{"formula": "tetragonal BaZnPF", "sg": "#129", "xc": "Boltzmann equation in r²SCAN", "off-diagonal share of the lattice thermal conductivity at room temperature from r2SCAN Boltzmann transport [%]": 3.44, "κph anisotropy ratio (max/min, 300 K, r2SCAN-BTE)": 1.41, "lowest directional κL at room temperature (r2SCAN, phonon BTE) [W m⁻¹ K⁻¹]": 3.76, "average phonon linewidth-to-frequency ratio at room temperature from the Boltzmann transport equation with r2SCAN [%]": 2.51, "r2SCAN direction-averaged lattice thermal conductivity κL at room temperature [W m⁻¹ K⁻¹]": 4.8}
{"formula": "a-Zn0.54Ge0.3Mg0.09Ga0.07O1.335", "xc": "r²SCAN+rVV10", "remark": "a learned potential made the glass; this method failed its lab check; its conductivities tend to be low", "kAF (T = 100 K) [W m⁻¹ K⁻¹]": 0.450, "kAF (T = 150 K) [W m⁻¹ K⁻¹]": 0.581, "kAF (T = 200 K) [W m⁻¹ K⁻¹]": 0.665, "kAF (T = 250 K) [W m⁻¹ K⁻¹]": 0.722, "kAF (T = 400 K) [W m⁻¹ K⁻¹]": 0.809, "kAF (T = 500 K) [W m⁻¹ K⁻¹]": 0.835}
{"formula": "tetragonal Sr2Nb5O9(001) deposited on orthorhombic IrSi(011)", "xc": "r²SCAN+rVV10", "interfacial work of separation [J m⁻²]": 1.65, "shortest film–substrate distance [Å]": 1.80, "contact potential Vc [eV]": -2.07}
{"formula": "monoclinic V9Fe3Ga4", "sg": "#6", "xc": "r²SCAN", "crystal density [g/cm^3]": 7.24, "decomposition energy (negative if stable) [meV per atom]": 44, "cohesive energy (E_coh) [eV per atom]": 4.41, "density of states at the Fermi level [per eV per atom]": 0.63}
{"formula": "cubic Ti4Ni2O", "sg": "#227", "xc": "LDA", "elastic stiffness c33 [GPa]": 290, "elastic stiffness c44 [GPa]": 79.6, "elastic stiffness c66 [GPa]": 79.6}
{"formula": "trigonal GaAl2Sb3", "sg": "#156", "case": "at 6 GPa", "xc": "r²SCAN", "remark": "without LO-TO splitting", "ω_max(Γ) [1/cm]": 363}
{"formula": "a-O0.6Al0.4", "case": "manganese dopant on an aluminum site (Mn_Al)", "xc": "HSE06", "remark": "this method failed its lab check; a learned potential made the glass", "standard deviation of the thermodynamic transition level ε(+1/0) with respect to the VBM, over sites [eV]": 0.26, "standard deviation of the thermodynamic transition level ε(0/-1) with respect to the VBM, over sites [eV]": 0.68}
{"formula": "tetragonal CaLa2SnN", "sg": "#123", "xc": "r²SCAN+rVV10", "real relative permittivity (n² − k²) at 633 nm": 8.4, "ε2 at 633 nm": 10}
{"formula": "rhombohedral Mg2SbN", "sg": "#166", "xc": "optB86b-vdW", "volume per atom [Å3/atom]": 16.8}
{"formula": "cubic MgBe3Se4", "sg": "#215", "xc": "GGA-PBEsol", "formation energy [eV per atom]": -0.83}
{"formula": "BaPdF6", "sg": "R-3m", "xc": "HSE06", "high-frequency dielectric constant ε∞": 2.72, "refr. index": 1.65, "refractive index anisotropy (Δn)": 0.078, "normal-incidence reflectance below the band gap": 0.060, "αe [Å³ per formula unit]": 10.1}
{"formula": "wurtzite GaN", "sg": "P63mc", "case": "Mg on Ga's site next to interstitial H", "xc": "HSE06", "spin magnetic moment in the 0 charge state [Bohr magnetons]": 0}